Computed values

Within vdW-DF-cx, neutral interstitial B in SnTaSe2 (P6_3/mmc, hexagonal) (32-atom cell, chemical potentials of the pure elements) (remark: doubtful: it includes the strain energy of another functional's geometry) is found to have a formation energy of 2.22 eV.